Q: What does r2SCAN+rVV10 give for Fm-3m Pt(111) on C2/c GdNbO4(110) (remark: this method failed a lab check: work of separation)?
A: The work of separation is 1.18 J/m².